La₃Th [P4/mmm, No. 123] / phonons alone in PBEsol, at 300 K / 300 K mean free path of conduction electrons 1.4 nm
silicon dimer with bridging sulfur, capped with hydrogen on the left and OH on the right / VASP (PBE, initial state) / O 1s BE shift -0.11 eV / Si 2p chemical shift for the left atom -0.03 eV